DFT results

Formula, Symmetry, System, Functional, Result, experiment
ferroelectric H2O4PRb, Fdd2, "O-site S (next to 1 H and 1 P), 1/16 substitution", DD-r2SCANH, calculated max. energy gap near E_F 8.135 eV; calculated E_gap (HOMO-LUMO) 8.135 eV, -
zincblende CdS, F-43m, -, revTPSS, orientation-averaged shear modulus G 15.4 GPa; polycrystalline Young's modulus E 42.3 GPa; ν (polycrystalline) 0.373; elastic stiffness coefficient c11 66.6 GPa; elastic stiffness coefficient c12 49.9 GPa; elastic stiffness coefficient c13 49.9 GPa, "CdS (P63mc): shear modulus = 15 GPa, Young's modulus = 45 GPa; CdS (hexagonal, P63mc): Poisson's ratio = 0.38 (polycrystal, 293 K)"
Cl6MnNaTl2, I4/m, "Na-site Sr, 1/5 substitution", r2SCAN+rVV10, net spin magnetic moment per cell 21 Bohr magnetons; max. atomic spin moment m_s 3.944 Bohr magnetons, -
PRhRu, Pnma, -, r²SCAN, "absorption cross section per particle volume (C_abs/V) for a small sphere immersed in water, 400 to 700 nm 13 μm²/μm³; absorption cross section per particle volume (C_abs/V) for a small sphere immersed in water, 700 to 1350 nm 5.2 μm²/μm³", -
Fe9Hf2Y, R-3m, -, r²SCAN, cell volume per atom 14.5 Å^3/atom, -
Ba2ClInO3, P4/nmm, T = 300 K, r²SCAN, median speed of the phonons responsible for heat conduction along the hardest heat-flow direction 1.3 km s⁻¹; median relaxation time τ of the heat carriers in the most thermally resistive direction 14 ps, -
Mg2Al2Se5, P-3m1, Mg vacancy, r2SCAN+rVV10 with HSE06 band edges, charge-state transition level (2-/1-) referenced to the VBM 1.10 eV; charge-state transition level (2-/1-) under the CBM 1.03 eV, -
BiCa3P, C2/m, -, r2SCAN+rVV10, principal component of the electric field gradient at the bismuth site -8.19 ×10²¹ V/m²; η_Q(Bi) 0.77; absolute value of eQV_zz/h at the bismuth nucleus 83.6 MHz; highest nuclear quadrupole resonance frequency of bismuth 13.2 MHz; principal component of the electric field gradient at the phosphorus site 4.08 ×10²¹ V/m²; η_Q(P) 0.10, -
MgY2, P4/mmm, -, HSEsol+SOC, calculated electronic band gap 0.00 eV, -
Ca8Mn5O24Ti3, P4/mmm, -, r2SCAN+U shifted to the HSE06 gap, calculated blueshift of the absorption onset from the bandgap 0.67 eV; lowest photon energy with direct absorption coefficient α_dir ≥ 10 μm⁻¹ 2.96 eV; direct-transition absorption coefficient α(589 nm) 0.00 per μm; ideal solar cell efficiency for a 0.5 μm thick absorber with direct absorption only 8.1 %, -
Bi3InS6(0 1 0) surface, P2_1/m, thickness t = 8.0 Å, LDA, surface ionization potential (IP) 5.56 eV, -
B2FeMg2Rh5, P4/mbm, -, r²SCAN, minimum rhodium–boron bond distance d_min 2.14 Å; minimum iron–rhodium bond distance d_min 2.56 Å; minimum magnesium–boron bond distance d_min 2.61 Å, -
AgSn4Sr2Zn3, P-4m2, -, r²SCAN, shear modulus μ 18.8 GPa; Young's modulus (Y) 50.4 GPa; negative ratio of transverse to axial strain 0.34; mass density 6.44 g/cm3; K 53.9 GPa, -
Fe8Mo3W, R3m, -, r²SCAN, modulus of the Fe atomic spin moment with SO coupling 2.62 Bohr magnetons; total spin magnetic moment with spin-orbit coupling 20.59 μB per formula unit, -
Cd3HgS3Se, Pm, -, SevenNet-l3i5 (machine-learned potential), Voigt–Reuss–Hill shear modulus 14.76 GPa; Young's modulus E in the Hill approximation 40.38 GPa; ν_VRH 0.368; longitudinal wave velocity of the polycrystalline aggregate 3.611 km s⁻¹; isotropic aggregate V_S 1.652 km s⁻¹; θ_D^el 183.9 K, -
La4N2Sb2Se, C2/m, -, r2SCAN+rVV10, 11 component of the elastic stiffness tensor in Voigt notation 58.7 GPa; 12 component of the elastic stiffness tensor in Voigt notation 25.9 GPa; 13 component of the elastic stiffness tensor in Voigt notation 18.6 GPa; 22 component of the elastic stiffness tensor in Voigt notation 90.3 GPa; 23 component of the elastic stiffness tensor in Voigt notation 49.9 GPa; 33 component of the elastic stiffness tensor in Voigt notation 76.1 GPa, -
antifluorite Li2O(111) grown on columbite MgNb2O6(100), -, -, r2SCAN+rVV10 with HSE06 band edges, valence-band offset (Li2O minus MgNb2O6) 1.54 eV; conduction-band offset (Li2O minus MgNb2O6) 3.03 eV, -
C20H22N2O10S2Zn, C2/m, -, r2SCAN+rVV10, heat of formation -0.44 eV atom⁻¹, -
AsGaS4, I-4, -, HSE06, calculated electronic band gap 2.92 eV, -
Co2NiRu3, P3m1, -, PBEsol+DMFT, calculated electronic band gap 0.00 eV, -
F6LiScTl2, Fm-3m, "F-site Cl, 1/18 substitution", SOGGA11, calculated max. energy gap near E_F 4.692 eV; calculated E_gap (HOMO-LUMO) 4.692 eV, -
BaO2Sr, R-3m, C interstitial defect, the study of a defect in DD-RSH-CAM (on r2SCAN's structures), depth of the defect donor level below the conduction band edge (DD-RSH-CAM functional) 1.68 eV; defect acceptor ionization energy E_A − E_V from DD-RSH-CAM 4.48 eV; DD-RSH-CAM energy separation between the deepest defect level and the nearer of the VBM and CBM 1.68 eV, -
molybdenite (MoS2), P6_3/mmc, S-site Cl, r2SCAN+rVV10 with HSE06 band edges, charge-state transition level (0/1+) referenced to the VBM 0.97 eV; donor ionization energy (0/1+) 0.50 eV, -
Fe2CoPd, Cmmm, +1.5% biaxial strain in the (001) plane, PBEsol, a 5.660 Å; cell parameter along the b axis 12.99 Å; c lattice constant 2.680 Å; mass density 9.344 g/cm3; average nearest-neighbor distance 2.445 Å; minimum first-shell coordination distance d_min of Pd 2.617 Å, -